Computed values

Crystal, Space group, Functional, Electric field gradient Vzz at F [×10²¹ V/m²]
NaTlIrF₆, "P3̄1c, no. 163", r2SCAN, 16.0